Simulation summary

According to r2SCAN, trigonal TiTa7Al2C6 in P3m1 has a conventional cell volume (16 atoms) of 203.5 Å³.

At the SevenNet-0 (machine-learned potential) level, trigonal K2Sn2Si2O7 in P-3m1 shows a unit cell volume (Z = 1) of 215.1 Å³ and a volume per atom of 16.55 Å³.

According to r2SCAN, orthorhombic Zn2Ga2O5 in Cmcm has a volume of the unit cell of 838.1 Å³ and a number of atoms in the cell of 72.

According to PBEsol, orthorhombic Ga3AlN2P2 in Cmm2 has a unit cell volume of 243.6 Å³ and a number of atoms in the cell of 16.

At the r2SCAN level, orthorhombic ZnIn(AsO4)F2 in Pna21 shows a unit-cell volume of 443.2 Å³ and a number of atoms in the cell of 36.

According to r2SCAN+U+rVV10, trigonal TlGeVI6 in P312 has a unit cell volume of 344.2 Å³ and a number of formula units Z of 1.

At the PET-OMat-S (machine-learned potential) level, SmB2C2 in P4/mbm shows a cell volume V of 107.9 Å³, a number of atoms in the cell of 10 and a volume per atom of 10.79 Å³.

At the PBEsol level, tetragonal Ta2SiN in P4/mmm shows a cell volume V (4 atoms) of 54.39 Å³.

At the vdW-DF level, cubic LiYRhBi in F-43m shows a conventional cell volume of 326.2 Å³, a number of atoms in the cell of 16 and a volume per atom of 20.39 Å³.

At the r2SCAN+rVV10 level, V2PtS2Se4 in P3m1 shows a conventional cell volume of 180.3 Å³, a number of formula units Z of 1 and a volume per atom of 20.04 Å³.

According to r2SCAN, rhombohedral LaHgSbS in R-3m has a unit-cell volume (hexagonal axes, 24 atoms) of 700.4 Å³ and a volume per atom of 29.18 Å³.

According to HSE06+D3(BJ), monoclinic Pt4S5Se3 in Pm (remark: doubtful: it relaxed to a cell whose proportions differ from the given one's by over 8%) has a unit cell volume of 213.6 Å³, a number of formula units Z of 1 and a volume per atom of 17.80 Å³.